Computed values

ScAgS₂ in P3̄m1, #164 / BEEF-vdW / lowest optical phonon at the zone centre (negative if imaginary): 29.01 cm⁻¹
CoAg₃Zn₄ in P4/mmm, #123 / r2SCAN / formation energy: -0.01 eV per atom
LaPd3O4 in Pm-3n / r2SCAN / volume: 12.9 Å³ per atom
4Hb-TaS2 in P63/mmc / r2SCAN+rVV10 / mean Bader basin volume (Ta): 12.4 Å³ / mean Bader basin volume (S): 22.8 Å³
Ge(SO₄)₂ in C2/c, #15 / r2SCAN+rVV10 / mean on site force constant (Ge): 455 N/m / mean on site force constant (S): 1202 N/m / mean on site force constant (O): 381 N/m
BeCu₂SiSe₂S₂ in Amm2, #38, superlattice with a 1 + 1 repeat / PBEsol / volume: 17.9 Å³ per atom
Cu₄NiAg in Amm2, #38 / PBEsol+DMFT / largest lasting moment of a d shell in the paramagnet: 0.132 μB / largest instantaneous moment of a d shell: 0.955 μB / mass enhancement of the quasiparticles: 1.290
NaBi₂ScO₆ in R3, #146 / r2SCAN / energy above hull: 36 meV/atom / cohesive energy: 4.56 eV/atom / density: 6.88 g/cm³ / formation energy with spin-orbit coupling: -1.792 eV/atom
Mg₄ZrAg₅ in P4/mmm, #123, -1% (110) biaxial strain / SevenNet-0 (machine-learned potential) / energy relative to the unstrained cell: 0.959 meV/atom / mean in-plane stress, positive in tension: -0.825 GPa
Cu₂CdSiSe₃S in Cm, #8, electrons in the conduction band / r2SCAN + SOC (remark: The undoped crystal's own electrons and holes change the coefficient by 10 μV/K or more up to 10¹⁸ per cm³ at 900 K, and the second set's often at heavier doping and lower temperature too. Those values hang on the gap, and on giving electrons and holes the same relaxation time. r2SCAN usually makes a gap too narrow. HSE06 gives these bands a gap of 1.64 eV) / Seebeck coefficient at 900 K (doping 1e+18 per cm³): -389 μV/K / Seebeck coefficient at 900 K (doping 1e+19 per cm³): -213 μV/K / Seebeck coefficient at 900 K (doping 1e+20 per cm³): -91 μV/K
Ca2FePt2 in Immm / r2SCAN / field gradient Vzz (Ca): -3.14 ×10²¹ V/m² / field gradient's asymmetry (Ca): 0.80 / quadrupole coupling size (Ca): 3.09 MHz / highest NQR line (Ca): 0.618 MHz / field gradient Vzz (Fe): -4.68 ×10²¹ V/m²
SrMg9Ag3 in C2/m / r2SCAN / nearest neighbours (Ag–Ag): 2.84 Å / nearest neighbours (Mg–Ag): 2.84 Å / nearest neighbours (Sr–Mg): 3.54 Å